With r²SCAN, we obtain for YCo2GeSi (I4mm, #107) a real permittivity ε′ at 633 nm of -2.8 and an imaginary relative permittivity (2nk) at 633 nm of 13.
With r²SCAN, we obtain for Ca2Rh2In (C2/c, #15) a real permittivity ε′ at 633 nm of -0.46 and an imaginary relative permittivity (2nk) at 633 nm of 20.
With r²SCAN, we obtain for La2Ir3ZnSb4 (P-4m2, #115) a real permittivity ε′ at 633 nm of 3.0 and an imaginary relative permittivity (2nk) at 633 nm of 15.
Calculations on Mn4Co3Ni (P4/mmm) with r²SCAN yield a real permittivity ε′ at 633 nm of 7.1 and an imaginary relative permittivity (2nk) at 633 nm of 16.
With r²SCAN, we obtain for CaFeSi3 (I4mm, #107) a real permittivity ε′ at 633 nm of -2.6 and an imaginary relative permittivity (2nk) at 633 nm of 20.
With r²SCAN, we obtain for Heusler DyPd2In a real permittivity ε′ at 633 nm of -6.7 and an imaginary relative permittivity (2nk) at 633 nm of 4.5.
With r²SCAN, we obtain for Ti6AlSn (P-6m2, #187) a real permittivity ε′ at 633 nm of 2.4 and an imaginary relative permittivity (2nk) at 633 nm of 26.
With r²SCAN, we obtain for Ba3Pt8Ga (R3m, #160) a real permittivity ε′ at 633 nm of 4.3 and an imaginary relative permittivity (2nk) at 633 nm of 23.
With r²SCAN, we obtain for ScAu (Pnma, #62) a real permittivity ε′ at 633 nm of -2.8 and an imaginary relative permittivity (2nk) at 633 nm of 15.
With r²SCAN, we obtain for SrRh2SnBi (P4/nmm, #129) a real permittivity ε′ at 633 nm of -3.1 and an imaginary relative permittivity (2nk) at 633 nm of 12.
Calculations on Y3Cu4Zn4 (Immm, #71) with r²SCAN yield a real permittivity ε′ at 633 nm of -11 and an imaginary relative permittivity (2nk) at 633 nm of 14.
Calculations on SrPdAl (P4/nmm, #129) with r²SCAN yield a real permittivity ε′ at 633 nm of -11 and an imaginary relative permittivity (2nk) at 633 nm of 14.
With r²SCAN, we obtain for Sr2Pd4Zn3In (P-4m2) a real permittivity ε′ at 633 nm of -12 and an imaginary relative permittivity (2nk) at 633 nm of 12.
With r²SCAN, we obtain for Ni2IrPt (R-3m, #166) a real permittivity ε′ at 633 nm of -20 and an imaginary relative permittivity (2nk) at 633 nm of 24.
Calculations on Mg3Ni2Si3 (Cmcm, #63) with r²SCAN yield a real permittivity ε′ at 633 nm of -3.8 and an imaginary relative permittivity (2nk) at 633 nm of 18.
With r²SCAN, we obtain for HfNiRhZn (F-43m, #216) a real permittivity ε′ at 633 nm of 2.0 and an imaginary relative permittivity (2nk) at 633 nm of 9.1.
Calculations on La2TlGe2 (P4/mbm, #127) with r²SCAN yield a real permittivity ε′ at 633 nm of 1.6 and an imaginary relative permittivity (2nk) at 633 nm of 22.
With r²SCAN, we obtain for EuNpP2 (R-3m) an imaginary relative permittivity (2nk) at 633 nm of 8.9.
With r²SCAN, we obtain for Zn2Ga3 (C2/m, #12) a real permittivity ε′ at 633 nm of -44 and an imaginary relative permittivity (2nk) at 633 nm of 26.
With r²SCAN, we obtain for TaNb2Rh5 (Pbam, #55) a real permittivity ε′ at 633 nm of 2.2 and an imaginary relative permittivity (2nk) at 633 nm of 31.
Calculations on Ti2AuN (Cmcm, #63) with r²SCAN yield a real permittivity ε′ at 633 nm of 1.1 and an imaginary relative permittivity (2nk) at 633 nm of 21.
With r²SCAN, we obtain for La3Ru2 (R-3c, #167) a real permittivity ε′ at 633 nm of 5.0 and an imaginary relative permittivity (2nk) at 633 nm of 23.
Calculations on ScRuRhIn (F-43m, #216) with r²SCAN yield a real permittivity ε′ at 633 nm of -0.21 and an imaginary relative permittivity (2nk) at 633 nm of 15.
Calculations on Rh3PtSn2 (Pmc21, #26) with r²SCAN yield a real permittivity ε′ at 633 nm of -2.9 and an imaginary relative permittivity (2nk) at 633 nm of 21.